Simulation summary

[HSE] TlAtF6 (Cmme, #67): calculated minimum vertical gap between the valence and conduction bands = 4.43 eV
[HSE] YbSO4 (Cmcm, #63): calculated minimum vertical gap between the valence and conduction bands = 3.32 eV
[HSE] Ag2AlBS4 (Pc): calculated minimum vertical gap between the valence and conduction bands = 3.49 eV
[HSE] Aurivillius-phase strontium bismuth tantalate (Cmc21, #36): calculated minimum vertical gap between the valence and conduction bands = 3.79 eV, calculated E_g (with SOC) = 3.77 eV; vs experiment: band gap = 3.94 eV (photoconductivity)
[r²SCAN] Pb2MgTeO6 (Fm-3m): calculated minimum vertical gap between the valence and conduction bands = 3.45 eV
[HSE] double perovskite barium magnesium tungstate (Fm-3m, #225): calculated minimum vertical gap between the valence and conduction bands = 4.39 eV
[r2SCAN+U] KBaMnO3 (P21/m, #11): calculated minimum vertical gap between the valence and conduction bands = 0.71 eV
[HSE] tetragonal LaOF (P4/nmm): calculated minimum vertical gap between the valence and conduction bands = 6.39 eV
[r²SCAN] MnAlSb2O6 (P1, #1): calculated minimum vertical gap between the valence and conduction bands = 0.84 eV
[HSE] RbCrCl3 (Cmcm, #63): calculated minimum vertical gap between the valence and conduction bands = 3.11 eV, ρ_calc = 2.91 g cm⁻³
[HSE] Si2SeCl2 (Cmcm, #63): calculated minimum vertical gap between the valence and conduction bands = 1.40 eV
[HSE] barium bromide (BaBr2) (P-3m1, #164): calculated minimum vertical gap between the valence and conduction bands = 5.45 eV
[HSE] TaBS4 (I222, #23): calculated minimum vertical gap between the valence and conduction bands = 2.62 eV
[r²SCAN] CuPdF6 (R-3, #148): calculated minimum vertical gap between the valence and conduction bands = 0.43 eV
[r2SCAN+rVV10] Cs2Al5F17 (Cmmm): calculated minimum vertical gap between the valence and conduction bands = 8.53 eV
[HSE] ZnPtF6 (R-3, #148): calculated minimum vertical gap between the valence and conduction bands = 4.32 eV, ρ_calc = 5.96 g cm⁻³, energy relative to competing phases = -96 meV/atom; vs experiment: density = 6.31 g/cm³ (LiSbF6 type, powder)